DFT results

cubic FeCo<sub>7</sub> (Fm-3m) (under biaxial strain of +2% in the (001) plane) was studied in CHGNet 0.3.0 (machine-learned potential), where its volume equals 11.0 Å³ per atom. trigonal CsV<sub>2</sub>TeO<sub>8</sub> (P-3) was studied in r²SCAN, where its volume equals 17.5 Å³ per atom. triclinic SiCP<sub>2</sub> (P1) was studied in PET-OMat-S (machine-learned potential), where its volume equals 16.0 Å³ per atom. rhombohedral ordered In<sub>0.25</sub>Ga<sub>0.75</sub>P<sub>0.5</sub>As<sub>0.5</sub> (R3m) was studied in PBEsol, where its volume equals 22.7 Å³ per atom.